DFT results

AgK2Br4 (space group P4/mmm) / r2SCAN+rVV10 / main component V_zz of the EFG tensor at K 0.22 ×10²¹ V/m² / η_Q(K) 0.68 / magnitude of e²qQ/h at the K site 0.315 MHz / highest-frequency K NQR line 0.169 MHz / main component V_zz of the EFG tensor at Ag 7.26 ×10²¹ V/m² / η_Q(Ag) 0.00
C10H18N2O7Zn (space group P-1) / HSE06 / theoretical bandgap energy 4.81 eV
Ba2Pt3AuBi4 (space group P-4m2) / r2SCAN+rVV10 / CIE L* 75 / CIE a* 1 / CIELAB b* 5 / chroma C* 5
NiAgNa2Br6 (space group P1) / r2SCAN+U+rVV10 / main component V_zz of the EFG tensor at Ag -5.09 ×10²¹ V/m² / η_Q(Ag) 0.04 / main component V_zz of the EFG tensor at Ni -5.28 ×10²¹ V/m² / η_Q(Ni) 0.18 / magnitude of e²qQ/h at the Ni site 20.7 MHz / highest-frequency Ni NQR line 10.4 MHz
NiRu2 (space group Cmcm), (001)-oriented surface, 6.3-Å-thick slab / HSE06 / average DOS within approximately ±0.2 eV of the Fermi level 0.794 states/eV per atom
Ti3Se (space group Cmcm) / LDA / average DOS within approximately ±0.2 eV of the Fermi level 0.815 states/eV per atom
Zr5Ge3B (space group P6_3/mcm) / r2SCAN / density of states at the Fermi energy 0.54 per eV per atom
wurtzite BP, +3% strain along [11-20], no Poisson relaxation / GFN1-xTB (tight binding) / theoretical bandgap energy 2.33 eV [lab value: unstrained BP (F-43m): band gap 2.0 eV (298 K)]
CoSi2(110) (Fm-3m)/SrTiO3(110) (Pm-3m) / r2SCAN+rVV10 (remark: this method failed a lab check: work of separation) / ideal work of separation (W_sep) 2.02 J m⁻²
PbAgCl3 (space group Cm) / r2SCAN+rVV10 / effective mass of electrons along the crystallographic b axis 0.39 m_e / effective mass of electrons at an angle of 4° to the crystallographic c axis 1.6 m_e / effective mass of conduction electrons along a direction inclined 4° to the reciprocal lattice vector a* 3.6 m_e
orthorhombic LaS2, arsenic-for-sulfur substitution, Wyckoff position 4c at (0.39, 0.25, 0.14) / r2SCAN with HSE06 band edges (remark: further charges may be stable) / transition level (+1/-1) above E_v 0.38 eV / transition level (+1/-1) below E_c 0.92 eV
Mn3Nb5 (space group P4/mmm) / r2SCAN / interband ε_2 at 3 eV 23 / interband ε_2 at 5 eV 16
SnSr2Te4 (space group Ama2) / r2SCAN+rVV10 / electron effective mass along c 0.28 m_e / m_e*[100] 0.34 m_e / effective mass of electrons along the crystallographic b axis 0.42 m_e
BiLuO2 (space group R-3m) / HSE06 with spin–orbit coupling / thermoelectric power of the undoped crystal at room temperature with density-of-states scattering 1 μV K⁻¹ / thermoelectric power of the undoped crystal at 600 K with density-of-states scattering 3 μV K⁻¹ / thermoelectric power of the undoped crystal at 900 K with density-of-states scattering 6 μV K⁻¹
P3N5 (space group Pna2_1), (310)-oriented surface / r2SCAN / surface energy 1.22 J m⁻²
K2Al2Sb2O7 (space group P-3m1), at 300 K / r2SCAN / v_median of heat carriers along the axis of largest κ 2.8 km/s
SnBeAg2S4 (space group I-4), holes / r2SCAN with spin–orbit coupling / thermoelectric power (TEP) at 900 K with doping of 1e+18 per cubic centimetre 800 μV K⁻¹ / thermoelectric power (TEP) at 900 K with doping of 1e+19 per cubic centimetre 606 μV K⁻¹ / thermoelectric power (TEP) at 900 K with doping of 1e+20 per cubic centimetre 408 μV K⁻¹ / thermoelectric power (TEP) at 900 K with doping of 1e+21 per cubic centimetre 209 μV K⁻¹
AcYO2Se (space group P4mm), at a temperature of 600 K / r2SCAN / v_median of heat carriers along the axis of largest κ 2.1 km/s / median τ of heat-carrying phonons along the κ_max direction 15 ps
CsCl-type SmCd (space group Pm-3m) / r2SCAN / compression modulus 56 GPa
LaVO4(001) (P2_1/c)/YPtSb(110) (F-43m) stack / r2SCAN+rVV10 with HSE06 band edges / valence band step from YPtSb to LaVO4 -4.61 eV / conduction band step from YPtSb to LaVO4 -0.13 eV
CeLa2N3 (space group C2/c) / HSE06 / theoretical bandgap energy 0.00 eV
β-PbTeO3 / r2SCANh / ion-clamped dielectric constant 4.66 / frequency of the lowest-lying optic mode at the zone centre 36 cm-1 / highest Γ-point phonon frequency including LO–TO splitting 784 cm-1
GaAg2Y (space group P6_3/mmc) / r2SCAN / Ag–Ga nearest-neighbor distance 2.74 angstrom / Y–Ag nearest-neighbor distance 3.02 angstrom
Ag2Ba2SbAs (space group P-6m2) / r2SCAN+rVV10 / electron DOS mass m_de 0.098 m_e / N_c at room temperature 7.7e+17 cm⁻³ / energy separation to the next conduction band 0.64 eV / hole mass 0.18 m_e / hole density-of-states effective mass 0.36 m_e / effective density of states in the valence band at room temperature 5.3e+18 cm⁻³